With r²SCAN with spin–orbit coupling, we obtain for mobile electrons in KNaSe (Pnma) a Seebeck coefficient S at T = 900 K and doping concentration 1e+18 cm⁻³ of -468 uV/K, a Seebeck coefficient S at T = 900 K and doping concentration 1e+19 cm⁻³ of -274 uV/K and a Seebeck coefficient S at T = 900 K and doping concentration 1e+20 cm⁻³ of -108 uV/K.
With HSE, we obtain for aluminium arsenide (P4/nmm) a theoretical band gap of 0.72 eV. In experiments on AlAs (zincblende, F-43m), the band gap is 2.13 eV (300 K).
With r²SCAN, we obtain for CoGaSn$_2$Te (P4/mmm) a mean net atomic charge of Co from Bader analysis of -0.55 e, a mean net atomic charge of Ga from Bader analysis of 0.34 e, a mean net atomic charge of Sn from Bader analysis of 0.52 e and a mean net atomic charge of Te from Bader analysis of -0.84 e.
With r²SCAN, we obtain for the XPS S 2p signal of Cu$_2$SiS$_3$ (Cmc2$_1$) (reference: 2H-TaS2, in space group 194) a binding energy with respect to the top of the valence band of 162.71 eV, a binding energy shift ΔE$_B$ of 1.90 eV, an initial-state contribution to the binding energy shift of 1.23 eV and a final-state relaxation component of ΔBE of 0.67 eV.
Calculations on SrPb$_4$Se$_5$ (I4/m) (temperature: 600, bands: hse06, carriers: electrons, doping: 19) with r²SCAN's bands fitted to HSE06's (with spin-orbit coupling) yield an E$_g$ used (HSE06+SOC) of 1.02 eV.
With r²SCAN+U shifted to the HSE06 gap, we obtain for RbKFeO$_3$ (P$\bar{1}$) a static refractive index n(0) of 1.98, a high-frequency dielectric constant of 3.92, a refractive index at 589 nm of 2.14, a static electronic birefringence of 0.370, a refractive-index anisotropy at 589 nm of 0.531 and a photon energy at which the direct absorption coefficient reaches 1 μm⁻¹ of 2.49 eV.
With r²SCAN, we obtain for CaAg$_2$Au$_4$Al (R$\bar{3}$m) a ρλ along the worst axis of 22.6 ×10⁻¹⁶ Ω m².
Calculations on ordered Zr$_{0.5}$Ti$_{0.5}$N (I4$_1$/amd) with r²SCAN yield a rigidity modulus of 168 GPa, a Young's modulus of elasticity of 418 GPa, a transverse contraction ratio of 0.24, a mass per unit volume of 6.38 g/cc, a bulk modulus (K) of 272 GPa and a universal elastic anisotropy index of 0.23.